Q: What does MS-PBEl give for tetragonal hafnium titanium tantalum nitride (Hf2TiTaN) (P4/mmm)?
A: The cell volume V (Z = 1) is 81.67 Å³ and the volume per atom is 16.33 Å³.

Task: estimate the PET-OMat-S (machine-learned potential) result for hexagonal zinc cadmium sulfide (ZnCd3S4) (P63mc).
Answer: cell volume V (16 atoms) 392.9 Å³

Task: estimate the optB88-vdW result for trigonal NbReS2Se2 (P3m1).
Answer: cell volume V (6 atoms) 122.0 Å³

Q: What does DFT-r2SCAN give for ThAl4C4 (I4/m)?
A: The cell volume V (Z = 2) is 225.4 Å³.

Task: estimate the DFT-r2SCAN result for orthorhombic tungsten oxide (W3O8) (Cmmm).
Answer: cell volume V 294.4 Å³ and number of formula units Z 2

Q: What does DFT-PBEsol give for orthorhombic tungsten rhenium oxide (WReO6) (Cmmm)?
A: The cell volume V (48 atoms) is 714.1 Å³.

Q: What does DFT (LDA) give for monoclinic ruthenium rhodium germanide (Ru3Rh3Ge8) (C2)?
A: The cell volume V is 425.9 Å³ and the number of atoms in the cell is 28.

Q: What does r²SCAN+SOC give for rhombohedral Ba4Pd4Li3AgZn4 (R3m)?
A: The cell volume V (hexagonal axes, 48 atoms) is 1179 Å³.

Task: estimate the r²SCAN0 result for Ca15ZnO16 (I41/amd).
Answer: cell volume V (128 atoms) 1583 Å³

Q: What does DFT-r2SCAN give for monoclinic intermetallic Pd2CuAu4 (C2/m)?
A: The cell volume V (Z = 2) is 223.2 Å³.

Q: What does GFN1-xTB (tight binding) give for InAl3As3Bi (Amm2)?
A: The cell volume V is 420.1 Å³ and the number of formula units Z is 2.

Task: estimate the DFT-PBEsol result for RuNbO4 (Cmmm).
Answer: cell volume V (12 atoms) 132.4 Å³

Q: What does DFT-PBEsol give for cubic intermetallic ScW2 (Fd-3m)?
A: The cell volume V (24 atoms) is 432.7 Å³.

Q: What does DFT-r2SCAN give for orthorhombic cesium cadmium telluride (Cs2Cd3Te4) (Ibam)?
A: The cell volume V (Z = 4) is 1420 Å³.

Q: What does DFT-PBEsol give for Ruddlesden–Popper Ba3Zr2O7?
A: The cell volume V (Z = 2) is 380.1 Å³.

Task: estimate the DFT-r2SCAN result for tetragonal GaZr2SbSe2 (P-4m2).
Answer: cell volume V (6 atoms) 123.6 Å³ and volume per atom 20.60 Å³

Task: estimate the DFT-r2SCAN result for tetragonal copper gallium scandium telluride (Cu2GaScTe4) (I-4).
Answer: cell volume V 462.8 Å³ and number of formula units Z 2

Q: What does DFT-PBEsol give for trigonal Zr4In2CO (P-3m1)?
A: The cell volume V (8 atoms) is 139.4 Å³ and the volume per atom is 17.42 Å³.

Q: What does PET-OMAD-S (machine-learned potential) give for cubic sodium calcium cadmium antimonide (NaCaCdSb) (F-43m)?
A: The cell volume V is 420.4 Å³ and the number of atoms in the cell is 16.

Q: What does MACE-MPA-0 (machine-learned potential) give for cubic barium hafnium niobium oxide (Ba2HfNbO6) (Fm-3m)?
A: The cell volume V (40 atoms) is 586.3 Å³.

Q: What does DFT-PBEsol give for hexagonal lanthanum scandium oxide (LaScO3) (P-6m2)?
A: The cell volume V (5 atoms) is 91.46 Å³.

Q: What does r²SCANh give for orthorhombic BiO(IO3) (Pca21)?
A: The cell volume V (24 atoms) is 360.0 Å³.

Task: estimate the r²SCAN+rVV10 result for BePtSe3 (Cmcm).
Answer: cell volume V (Z = 4) 430.6 Å³

Task: estimate the DFT (LDA) result for hexagonal intermetallic BaAgCu (P-6m2).
Answer: cell volume V (3 atoms) 74.22 Å³